Task: estimate the DFT-PBEsol result for Al3P2As [No. 44].
Answer: unit-cell volume 254.5 Å³ and number of formula units Z 2

Task: estimate the r2SCAN0 result for CsYHf2O6 [No. 81].
Answer: unit-cell volume (Z = 4) 746.4 Å³

Q: What does vdW-DF2 give for CoMn8 [I4/mmm] (remark: not the ground state; doubtful)?
A: The unit-cell volume is 203.0 Å³ and the number of formula units Z is 2.

Task: estimate the rVV10 result for MgS [No. 216].
Answer: unit-cell volume 183.5 Å³, number of formula units Z 4 and volume per atom 22.94 Å³

Q: What does DFT-r2SCAN give for NaPTeO5 [No. 2]?
A: The unit-cell volume (Z = 2) is 212.3 Å³.

Q: What does DFT-r2SCAN give for Ca2CuGa [No. 11]?
A: The unit-cell volume (8 atoms) is 201.4 Å³ and the volume per atom is 25.18 Å³.

Task: estimate the DFT-r2SCAN result for La2PdZn3Al4 [No. 115].
Answer: unit-cell volume 198.8 Å³ and number of formula units Z 1

Q: What does PET-MAD-S 1.6+D3(BJ) (machine-learned potential) give for Rb2AgInCl6 double perovskite [Fm-3m]?
A: The unit-cell volume is 1108 Å³, the number of atoms in the cell is 40 and the volume per atom is 27.71 Å³.

Q: What does MACE-MPA-0 (machine-learned potential) give for LuTaO4 [C2]?
A: The unit-cell volume is 612.4 Å³, the number of atoms in the cell is 48 and the volume per atom is 12.76 Å³.

Q: What does DFT-r2SCAN give for K2Tc(BO3)2 [No. 166]?
A: The unit-cell volume (hexagonal axes, Z = 3) is 400.0 Å³ and the volume per atom is 12.12 Å³.

Q: What does DFT-PBEsol give for dolomite-type BaB2TiO6 [No. 148]?
A: The unit-cell volume (hexagonal axes, Z = 3) is 359.5 Å³.

Q: What does r2SCAN+rVV10 give for CaPtF6 [No. 148]?
A: The unit-cell volume (hexagonal axes) is 334.1 Å³, the number of atoms in the cell is 24 and the volume per atom is 13.92 Å³.